Simulation summary

compound  symmetry  functional  remark  result
rhombohedral SnMg5K2O8  R-3m  r2SCAN+rVV10  -  total magnetic moment 0.00 μB per formula unit
orthorhombic-I HfO2  -  r2SCAN  -  magnetic moment per formula unit 0.00 μB
tetragonal Cr2LaSi2  I4/mmm  PBE  -  magnetic moment 0.00 μB per formula unit
rhombohedral PuPa3Rb4Se8  R-3m  r2SCAN+rVV10  -  total spin moment 0.00 μB per formula unit
ZrW2O8  P-3m1  r2SCAN  -  magnetic moment per formula unit 0.00 μB
Tl5Y3S12  C2  r2SCAN  the magnetic order is undecided  net magnetic moment 0.67 μB/formula unit
monoclinic Al2FeNiS5  Cm  r2SCAN+rVV10  the magnetic order is undecided  total spin moment per formula unit 0.23 μB
Cu2SiO4  I-42d  r2SCAN+D4  other calculations of this phase find no net moment  total magnetic moment 2.00 μB per formula unit
triclinic SnCuF6  P-1  PBE  -  total spin moment 1.00 μB per formula unit
tetragonal MnTa2Mg  P4/mmm  r2SCAN  -  magnetic moment 3.73 μB per formula unit
Li3Ni3O3F5  Cm  r2SCAN+U  -  total spin moment 0.00 μB/formula unit
monoclinic Tl4BS3Br  Cm  r2SCAN  -  total magnetic moment per formula unit 0.00 μB